DFT results

formula & symmetry & functional & result & observed \\
\hline
Na2PdC2 & P-3m1 & r²SCAN & entropy of lattice vibrations at 50 K 17.5 J/(mol K); entropy of lattice vibrations at 100 K 48.5 J/(mol K); entropy of lattice vibrations at 200 K 102.0 J/(mol K); entropy of lattice vibrations at 298 K 140.5 J/(mol K); entropy of lattice vibrations at 600 K 217.0 J/(mol K); entropy of lattice vibrations at 1000 K 277.0 J/(mol K) & - \\
IrO2F & Cc & r²SCAN & entropy of lattice vibrations at 100 K 17.2 J/(mol K); entropy of lattice vibrations at 200 K 47.6 J/(mol K); entropy of lattice vibrations at 298 K 74.8 J/(mol K); entropy of lattice vibrations at 600 K 133.6 J/(mol K); entropy of lattice vibrations at 1000 K 182.0 J/(mol K) & - \\
ZnSnF4 & P1 & r²SCAN & entropy of lattice vibrations at 50 K 22.2 J/(mol K); entropy of lattice vibrations at 100 K 60.0 J/(mol K); entropy of lattice vibrations at 200 K 128.4 J/(mol K); entropy of lattice vibrations at 298 K 178.2 J/(mol K); entropy of lattice vibrations at 600 K 276.6 J/(mol K); entropy of lattice vibrations at 1000 K 351.0 J/(mol K) & - \\
BiRuSe & P21/c & r²SCAN & entropy of lattice vibrations at 50 K 9.6 J/(mol K); entropy of lattice vibrations at 100 K 33.6 J/(mol K); entropy of lattice vibrations at 200 K 73.8 J/(mol K); entropy of lattice vibrations at 298 K 101.1 J/(mol K); entropy of lattice vibrations at 600 K 151.8 J/(mol K); entropy of lattice vibrations at 1000 K 189.6 J/(mol K) & - \\
KP & P212121 & r2SCAN+rVV10 & entropy of lattice vibrations at 50 K 8.6 J/(mol K); entropy of lattice vibrations at 100 K 24.8 J/(mol K); entropy of lattice vibrations at 200 K 50.8 J/(mol K); entropy of lattice vibrations at 298 K 68.6 J/(mol K); entropy of lattice vibrations at 600 K 102.0 J/(mol K); entropy of lattice vibrations at 1000 K 127.2 J/(mol K) & - \\
vasilite (Pd16S7) & - & r²SCAN & entropy of lattice vibrations at 50 K 99 J/(mol K); entropy of lattice vibrations at 100 K 285 J/(mol K); entropy of lattice vibrations at 200 K 582 J/(mol K); entropy of lattice vibrations at 298 K 787 J/(mol K); entropy of lattice vibrations at 600 K 1173 J/(mol K); entropy of lattice vibrations at 1000 K 1460 J/(mol K) & - \\
ErAl3(BO3)4 & R32 & r²SCAN & entropy of lattice vibrations at 50 K 10 J/(mol K); entropy of lattice vibrations at 100 K 42 J/(mol K); entropy of lattice vibrations at 200 K 136 J/(mol K); entropy of lattice vibrations at 298 K 236 J/(mol K); entropy of lattice vibrations at 600 K 484 J/(mol K); entropy of lattice vibrations at 1000 K 708 J/(mol K) & - \\
Ag2HgSnTeS3 & Cm & r2SCAN+rVV10 & entropy of lattice vibrations at 50 K 85.6 J/(mol K); entropy of lattice vibrations at 100 K 164.0 J/(mol K); entropy of lattice vibrations at 200 K 274.4 J/(mol K); entropy of lattice vibrations at 298 K 347.2 J/(mol K); entropy of lattice vibrations at 600 K 482.4 J/(mol K); entropy of lattice vibrations at 1000 K 583.2 J/(mol K) & - \\
LaRu2As2 & I4/mmm & r²SCAN & entropy of lattice vibrations at 50 K 25.5 J/(mol K); entropy of lattice vibrations at 100 K 67.0 J/(mol K); entropy of lattice vibrations at 200 K 134.0 J/(mol K); entropy of lattice vibrations at 298 K 179.5 J/(mol K); entropy of lattice vibrations at 600 K 263.5 J/(mol K); entropy of lattice vibrations at 1000 K 327.0 J/(mol K) & - \\
1T-ZrS2 & - & r2SCAN+rVV10 & entropy of lattice vibrations at 50 K 8.1 J/(mol K); entropy of lattice vibrations at 100 K 24.9 J/(mol K); entropy of lattice vibrations at 200 K 58.8 J/(mol K); entropy of lattice vibrations at 298 K 84.3 J/(mol K); entropy of lattice vibrations at 600 K 133.8 J/(mol K); entropy of lattice vibrations at 1000 K 171.3 J/(mol K) & standard entropy 18.7 cal/(mol K) (298 K) \\
γ-LiFeO2 & I41/amd & r2SCAN+U & entropy of lattice vibrations at 50 K 2.0 J/(mol K); entropy of lattice vibrations at 100 K 11.2 J/(mol K); entropy of lattice vibrations at 200 K 39.6 J/(mol K); entropy of lattice vibrations at 298 K 66.8 J/(mol K); entropy of lattice vibrations at 600 K 127.2 J/(mol K); entropy of lattice vibrations at 1000 K 176.0 J/(mol K) & LiFeO2 (cubic, Fm-3m): standard entropy 75.3 J/(mol K) (298 K) \\
In2TeO6 & Pnnm & r²SCAN & entropy of lattice vibrations at 50 K 11.7 J/(mol K); entropy of lattice vibrations at 100 K 42.3 J/(mol K); entropy of lattice vibrations at 200 K 109.8 J/(mol K); entropy of lattice vibrations at 298 K 169.2 J/(mol K); entropy of lattice vibrations at 600 K 302.4 J/(mol K); entropy of lattice vibrations at 1000 K 410.4 J/(mol K) & - \\
RbLa9Ir4O24 & I4/m & r²SCAN & entropy of lattice vibrations at 50 K 95 J/(mol K); entropy of lattice vibrations at 100 K 289 J/(mol K); entropy of lattice vibrations at 200 K 650 J/(mol K); entropy of lattice vibrations at 298 K 935 J/(mol K); entropy of lattice vibrations at 600 K 1528 J/(mol K); entropy of lattice vibrations at 1000 K 1995 J/(mol K) & - \\
Gd2GeCl2 & P-3m1 & r2SCAN+rVV10 & entropy of lattice vibrations at 50 K 22.0 J/(mol K); entropy of lattice vibrations at 100 K 69.0 J/(mol K); entropy of lattice vibrations at 200 K 141.0 J/(mol K); entropy of lattice vibrations at 298 K 188.0 J/(mol K); entropy of lattice vibrations at 600 K 273.5 J/(mol K); entropy of lattice vibrations at 1000 K 336.5 J/(mol K) & - \\
TlAs2O6 & P-31m & r²SCAN & entropy of lattice vibrations at 50 K 19.8 J/(mol K); entropy of lattice vibrations at 100 K 49.5 J/(mol K); entropy of lattice vibrations at 200 K 110.7 J/(mol K); entropy of lattice vibrations at 298 K 166.5 J/(mol K); entropy of lattice vibrations at 600 K 295.2 J/(mol K); entropy of lattice vibrations at 1000 K 402.3 J/(mol K) & - \\
Ag3VSe2S2 & Cmm2 & r2SCAN+rVV10 & entropy of lattice vibrations at 50 K 63.2 J/(mol K); entropy of lattice vibrations at 100 K 130.4 J/(mol K); entropy of lattice vibrations at 200 K 233.6 J/(mol K); entropy of lattice vibrations at 298 K 304.8 J/(mol K); entropy of lattice vibrations at 600 K 438.4 J/(mol K); entropy of lattice vibrations at 1000 K 539.2 J/(mol K) & - \\
C16H12MnN8 & C2/c & r2SCAN+rVV10 & entropy of lattice vibrations at 50 K 67 J/(mol K); entropy of lattice vibrations at 100 K 163 J/(mol K); entropy of lattice vibrations at 200 K 322 J/(mol K); entropy of lattice vibrations at 298 K 455 J/(mol K); entropy of lattice vibrations at 600 K 796 J/(mol K); entropy of lattice vibrations at 1000 K 1140 J/(mol K) & - \\
wurtz-kesterite Li2ZnGeSe4 & - & r²SCAN & entropy of lattice vibrations at 50 K 36.8 J/(mol K); entropy of lattice vibrations at 100 K 96.0 J/(mol K); entropy of lattice vibrations at 200 K 194.4 J/(mol K); entropy of lattice vibrations at 298 K 264.0 J/(mol K); entropy of lattice vibrations at 600 K 396.8 J/(mol K); entropy of lattice vibrations at 1000 K 497.6 J/(mol K) & - \\
RuSbAs & Pmn21 & r²SCAN & entropy of lattice vibrations at 50 K 5.7 J/(mol K); entropy of lattice vibrations at 100 K 25.8 J/(mol K); entropy of lattice vibrations at 200 K 63.9 J/(mol K); entropy of lattice vibrations at 298 K 90.9 J/(mol K); entropy of lattice vibrations at 600 K 141.3 J/(mol K); entropy of lattice vibrations at 1000 K 179.1 J/(mol K) & - \\
MgZrO3 & R3c & r²SCAN & entropy of lattice vibrations at 50 K 2.5 J/(mol K); entropy of lattice vibrations at 100 K 14.5 J/(mol K); entropy of lattice vibrations at 200 K 50.0 J/(mol K); entropy of lattice vibrations at 298 K 83.5 J/(mol K); entropy of lattice vibrations at 600 K 158.5 J/(mol K); entropy of lattice vibrations at 1000 K 219.0 J/(mol K) & - \\
β-CrAsO4 & - & r2SCAN+U & entropy of lattice vibrations at 50 K 3.6 J/(mol K); entropy of lattice vibrations at 100 K 17.4 J/(mol K); entropy of lattice vibrations at 200 K 55.8 J/(mol K); entropy of lattice vibrations at 298 K 92.4 J/(mol K); entropy of lattice vibrations at 600 K 177.0 J/(mol K); entropy of lattice vibrations at 1000 K 247.8 J/(mol K) & - \\
La3BS6 & Cmc21 & r²SCAN & entropy of lattice vibrations at 50 K 33 J/(mol K); entropy of lattice vibrations at 100 K 98 J/(mol K); entropy of lattice vibrations at 200 K 214 J/(mol K); entropy of lattice vibrations at 298 K 298 J/(mol K); entropy of lattice vibrations at 600 K 461 J/(mol K); entropy of lattice vibrations at 1000 K 586 J/(mol K) & - \\
RbNa2BO3 & Pmmn & r²SCAN & entropy of lattice vibrations at 50 K 14.7 J/(mol K); entropy of lattice vibrations at 100 K 49.7 J/(mol K); entropy of lattice vibrations at 200 K 114.1 J/(mol K); entropy of lattice vibrations at 298 K 163.1 J/(mol K); entropy of lattice vibrations at 600 K 264.6 J/(mol K); entropy of lattice vibrations at 1000 K 347.9 J/(mol K) & - \\
La3MnInS7 & P63 & r²SCAN & entropy of lattice vibrations at 50 K 47 J/(mol K); entropy of lattice vibrations at 100 K 139 J/(mol K); entropy of lattice vibrations at 200 K 294 J/(mol K); entropy of lattice vibrations at 298 K 402 J/(mol K); entropy of lattice vibrations at 600 K 604 J/(mol K); entropy of lattice vibrations at 1000 K 755 J/(mol K) & - \\